Computed values

Calculations on intermetallic Nb<sub>2</sub>CoRh (space group P4/mmm, no. 123) with DFT (r2SCAN) yield an energy above hull (E<sub>hull</sub>) of 53 meV atom⁻¹, an atomisation energy per atom of 5.99 eV atom⁻¹, an electronic density of states at the Fermi level N(E<sub>F</sub>) of 0.81 per eV per atom, a γ<sub>band</sub> of 7.60 mJ/(mol K²) and a volumetric mass density of 9.59 g/cm³. Calculations on WMoRh2 (space group Pmm2) with DFT (r2SCAN) yield an energy above hull (E<sub>hull</sub>) of 28 meV atom⁻¹, an atomisation energy per atom of 6.29 eV atom⁻¹, an electronic density of states at the Fermi level N(E<sub>F</sub>) of 0.71 per eV per atom, a γ<sub>band</sub> of 6.72 mJ/(mol K²), a volumetric mass density of 13.86 g/cm³ and a SOC-corrected formation energy of -0.162 eV atom⁻¹. With DFT (r2SCAN), we obtain for intermetallic CaZr<sub>3</sub>Rh<sub>4</sub> (space group R-3m, no. 166) an energy above hull (E<sub>hull</sub>) of 61 meV atom⁻¹, an atomisation energy per atom of 5.85 eV atom⁻¹, an electronic density of states at the Fermi level N(E<sub>F</sub>) of 0.65 per eV per atom, a γ<sub>band</sub> of 12.24 mJ/(mol K²) and a volumetric mass density of 8.24 g/cm³. With DFT (r2SCAN), we obtain for intermetallic Ti<sub>3</sub>FeIr<sub>2</sub> (space group P4/mmm, no. 123) an energy above hull (E<sub>hull</sub>) of 39 meV atom⁻¹, an atomisation energy per atom of 6.22 eV atom⁻¹, an electronic density of states at the Fermi level N(E<sub>F</sub>) of 0.54 per eV per atom, a γ<sub>band</sub> of 7.56 mJ/(mol K²), a volumetric mass density of 11.25 g/cm³ and a SOC-corrected formation energy of -0.722 eV atom⁻¹.